We ran r2SCAN meta-GGA on TiNi5 in Cmmm and found that its minimum Ni–Ni interatomic distance is 2.44 angstrom and its shortest Ti–Ni bond length is 2.50 angstrom.
We ran PET-MAD-S 1.6+D3(BJ) (machine-learned potential) on SbSe2S3F in P1 and found that its formation enthalpy is -0.47 eV per atom.
We ran r2SCAN meta-GGA on CrSnSe2 in R-3m and found that its total magnetic moment per atom is 0.00 μB/atom.
We ran GGA-PBEsol on ordered InAs0.4Sb0.6 in R3m (under biaxial strain of +1.5% in the (11-20) plane, other dimensions fixed) (remark: without LO-TO splitting) and found that its highest-frequency Γ mode without LO–TO splitting is 197 1/cm.